Formula	Space group	Functional	Result
monoclinic BaSSr<sub>2</sub>Te<sub>2</sub>	C2/c	DFT (r2SCAN)	volume of the unit cell 873.5 Å³; number of atoms in the cell 24
tetragonal As<sub>4</sub>In<sub>5</sub>P	I-4	DFT-PBEsol	volume of the unit cell (20 atoms) 552.1 Å³; volume per atom 27.61 Å³
orthorhombic BaNiOSe	Cmcm	DFT-PBE	volume of the unit cell (16 atoms) 328.3 Å³
monoclinic BBrMg<sub>2</sub>N<sub>2</sub>	C2/c	DFT (LDA)	volume of the unit cell (24 atoms) 355.2 Å³
MgCa2F6	P-31m	DFT (r2SCAN)	volume of the unit cell 120.6 Å³; number of atoms in the cell 9
monoclinic Li<sub>3</sub>O<sub>31</sub>Ta<sub>12</sub>	Pm	DFT (r2SCAN)	volume of the unit cell 587.4 Å³; number of formula units Z 1
hexagonal CuSnY	P6<sub>3</sub>mc	DFT (LDA)	volume of the unit cell (6 atoms) 120.7 Å³
half-Heusler IrMnSn	-	HSEsol	volume of the unit cell 228.7 Å³; number of formula units Z 4